compound; space group; case; method; AMSET thermopower at 600 K for 10¹⁹ cm⁻³ hole doping [μV/K]; (S²σ)_max for hole doping (AMSET, T = 600 K) [μW/(cm K²)]; maximum p-type power factor along the best axis at 600 K from AMSET [μW/(cm K²)]; p-type power factor anisotropy at 600 K (AMSET, best-axis peak over worst-axis value at the same doping); dimensionless figure of merit at 600 K, optimized over hole concentration, for an assumed phonon thermal conductivity
CdBr (cadmium bromide); P6₃/mmc, no. 194; temperature: 600, bands: hse06, carriers: holes, doping: 19; AMSET without the carriers' screening of phonons (r2SCAN's bands fitted to HSE06's, with spin-orbit coupling); 504; 3.2; 3.6; 1.5; 0.18